DFT results

crystal & symmetry & theory & remark & result \\
\hline
triclinic CsAgCo$_{2}$Cl$_{8}$ & #1 & r2SCAN+U+rVV10 & - & cell volume V (Z = 1) 313.4 Å³; volume per atom 26.12 Å³ \\
KCu2ICl2 & P21/m & r2SCAN+rVV10 & - & unit cell volume 293.3 Å³; number of formula units Z 2; volume per atom 24.44 Å³ \\
MoZnAl2 & I-4m2 & optPBE-vdW & - & volume of the conventional unit cell (8 atoms) 119.6 Å³ \\
orthorhombic K$_{2}$V$_{2}$Br$_{5}$Cl & #38 & GGA-PBEsol & not the ground state & volume of the unit cell 560.8 Å³; number of formula units Z 2 \\
rhombohedral RbKSe$_{6}$At$_{2}$ & #146 & r²SCAN & - & unit cell volume (hexagonal axes) 1390 Å³; number of formula units Z 3; volume per atom 46.35 Å³ \\
Eu3S4 & I-43d & LDA & - & volume of the conventional unit cell (Z = 4) 572.9 Å³ \\
BaNd2Mn2O7 & I4/mmm & r²SCAN & - & unit cell volume (Z = 2) 311.5 Å³ \\
monoclinic MgZn$_{5}$O$_{6}$ & #8 & rigid-ion Morse (force field) & - & unit-cell volume 280.8 Å³; number of atoms in the cell 24; volume per atom 11.70 Å³ \\